formula	space group	system	theory	remark	result
ordered Ga0.5Al0.5As0.25Sb0.75	Cm	-	HSE06 hybrid DFT	-	calculated electronic gap between occupied and empty levels 0.182 eV
Sr2OPo	P4/nmm	neutral Sr vacancy (10-fold site), 32-atom supercell	HSE06 hybrid DFT	-	calculated electronic gap between occupied and empty levels 1.178 eV
Sc2ZnVO6	P1	-	vdW-DF-C09	-	calculated electronic gap between occupied and empty levels 0.084 eV
AlB4P3As2	R3m	neutral Al vacancy, 70-atom supercell	r²SCAN+D4	-	calculated electronic gap between occupied and empty levels 0.000 eV
In7As2Sb5	P1	neutral native Sb interstitial, 42-atom supercell	HSE06 hybrid DFT	doubtful: the step to a band edge, which was taken from another method's bands, may not hold here	calculated electronic gap between occupied and empty levels 0.161 eV
ZrSnS4	C2/m	neutral native Sn interstitial, 36-atom supercell	rVV10	-	calculated electronic gap between occupied and empty levels 0.000 eV
ordered In0.875Ga0.125P0.5As0.5	R3m	neutral native P interstitial, 48-atom supercell	HSE06 hybrid DFT	-	calculated electronic gap between occupied and empty levels 0.000 eV
As4Se3	R-3m	S substituting for Se (6-fold site), 1 in 21	r²SCAN+D3(BJ)-ATM	-	calculated electronic gap between occupied and empty levels 0.026 eV
Sn2Si5CGe6	P1	neutral C on the Ge site (site 5 of 6), 28-atom supercell	DFT-LDA	-	calculated electronic gap between occupied and empty levels 0.000 eV
MgHgSe2	P1	Au substituting for Hg (site 2 of 2), 25% Au	r2SCAN meta-GGA	-	calculated electronic gap between occupied and empty levels 0.352 eV
stannite-type Cu2CdSnTe4	-	Si at the Cd position, 1 out of 4	HSE06 hybrid DFT	-	calculated electronic gap between occupied and empty levels 0.000 eV
Mo2VSe5Te	-	Al substituting for Mo (next to 4 Se and 2 Te) in a sheet, 1 in 6	HSE06 hybrid DFT	doubtful: the moment doesn't fit the electron count, so bands are partly filled on this k-mesh	calculated electronic gap between occupied and empty levels 0.000 eV; total spin magnetic moment of the cell 0.994 Bohr magnetons; largest on-site spin moment 1.371 Bohr magnetons
cesium hexachloroselenate(IV)	Fm-3m	neutral native Cs interstitial, 36-atom supercell	HSE06 hybrid DFT	-	calculated electronic gap between occupied and empty levels 1.419 eV; total spin magnetic moment of the cell 1 Bohr magnetons; largest on-site spin moment 0.448 Bohr magnetons
tiemannite (mercuric selenide)	-	W at the Hg position, 1 out of 16	DFT-LDA	doubtful: the moment doesn't fit the electron count, so bands are partly filled on this k-mesh	calculated electronic gap between occupied and empty levels 0.000 eV
TlCuS	P4/nmm	-	SG4	-	calculated electronic gap between occupied and empty levels 0.061 eV
Ge5Si	C2	neutral Ge vacancy (site 2 of 6), 48-atom supercell	AM05	-	calculated electronic gap between occupied and empty levels 0.000 eV